Calculated properties

compound  space group  functional  result
In3GaN2SbP  Cm  DFT-LDA  volume of the unit cell 322.7 Å³; number of atoms in the cell 16; volume per atom 20.17 Å³
Mg4HfSiO8  F-43m  PET-OMat-S (machine-learned potential)  volume of the unit cell (56 atoms) 603.7 Å³
orthorhombic Ag2ScInS4  P2221, #17  HSE06 hybrid DFT  volume of the unit cell 393.7 Å³; number of formula units Z 2; volume per atom 24.60 Å³
delta′-NbN  P63/mmc  revPBE  volume of the unit cell (Z = 2) 43.51 Å³; volume per atom 10.88 Å³
trigonal SnGeSiO6  P312, #149  optB88-vdW  volume of the unit cell 89.50 Å³; number of atoms in the cell 9
tetragonal InBa2NbO6  P4/mmm, #123  MACE-MPA-0 (machine-learned potential)  volume of the unit cell 150.3 Å³; number of atoms in the cell 10; volume per atom 15.03 Å³
tetragonal Cs2LiAgCl6  I4/mmm, #139  r2SCAN+rVV10  volume of the unit cell 542.0 Å³; number of formula units Z 2; volume per atom 27.10 Å³
At2ICl  Pm  r2SCAN+rVV10  volume of the unit cell 327.6 Å³; number of formula units Z 2
SnPt2S6  C2/m  r2SCAN+D3(BJ)  volume of the unit cell 368.6 Å³; number of atoms in the cell 18
B1 yttrium(III) nitride  -  DFT (PBEsol)  volume of the unit cell (8 atoms) 114.5 Å³
orthorhombic Li2SiAs2  P212121, #19  r2SCAN meta-GGA  volume of the unit cell (20 atoms) 384.2 Å³
tetragonal Sc2As  P4/nmm, #129  r2SCAN meta-GGA  volume of the unit cell 119.3 Å³; number of formula units Z 2
clinopyroxene MgGeO3  C2/c  rigid-ion Morse (force field)  volume of the unit cell 464.3 Å³; number of atoms in the cell 40
hexagonal LaAuO2  P63/mmc, #194  r2SCAN meta-GGA  volume of the unit cell 155.0 Å³; number of formula units Z 2
BaIrRh2In4  R-3m  DFT (PBEsol)  volume of the unit cell (hexagonal axes, Z = 3) 528.1 Å³
cubic CuCoAl2  Fm-3m, #225  DFT (PBEsol)  volume of the unit cell 193.7 Å³; number of atoms in the cell 16
tetragonal ordered Mg0.5Zn0.5O  I41/amd, #141  DFT (PBE)  volume of the unit cell (16 atoms) 158.2 Å³; volume per atom 9.890 Å³
Ca2NI  P63/mmc  DFT (PBEsol)  volume of the unit cell 176.0 Å³; number of formula units Z 2; volume per atom 21.99 Å³
monoclinic NiPt3Ge2Si2  Pm, #6  vdW-DF-cx  volume of the unit cell 121.4 Å³; number of formula units Z 1
cubic NbIrSi  F-43m, #216  DFT-LDA  volume of the unit cell 200.3 Å³; number of formula units Z 4
monoclinic Sr2LuBiO6  C2/m, #12  MS0  volume of the unit cell 295.3 Å³; number of atoms in the cell 20
orthorhombic Cs2LiAlAs2  Ibam, #72  r2SCAN+rVV10  volume of the unit cell (24 atoms) 682.8 Å³; volume per atom 28.45 Å³
cubic AlFe2Si  Fm-3m, #225  DFT (PBEsol)  volume of the unit cell (Z = 4) 171.2 Å³; volume per atom 10.70 Å³
tetragonal GaAl2SbAs2  I-4m2, #119  DFT (PBE)  volume of the unit cell 309.3 Å³; number of atoms in the cell 12
rhombohedral LuZnPO  R-3m, #166  MACE-MPA-0+D3(BJ) (machine-learned potential)  volume of the unit cell (hexagonal axes) 372.6 Å³; number of atoms in the cell 24; volume per atom 15.52 Å³
tetragonal Sr2AsBr  I41/amd, #141  SevenNet-0 (machine-learned potential)  volume of the unit cell (16 atoms) 529.0 Å³
SO3ClF  P21  r2SCAN+D4  volume of the unit cell 206.9 Å³; number of formula units Z 2
antifluorite dilithium sulfide  -  HSE06 hybrid DFT  volume of the unit cell (Z = 4) 182.8 Å³; volume per atom 15.23 Å³
ZnSnBi2  P4/mmm  r2SCAN meta-GGA  volume of the unit cell (4 atoms) 107.9 Å³; volume per atom 26.97 Å³
In3Ga2AlSb6  P3m1  DFT (PBEsol)  volume of the unit cell (Z = 1) 380.6 Å³
ZrIr2SiGe  I4mm  r2SCAN meta-GGA  volume of the unit cell (Z = 6) 482.2 Å³; volume per atom 16.07 Å³
CoPtCu2Au7O2  P3m1  r2SCAN+rVV10  volume of the unit cell 186.3 Å³; number of formula units Z 1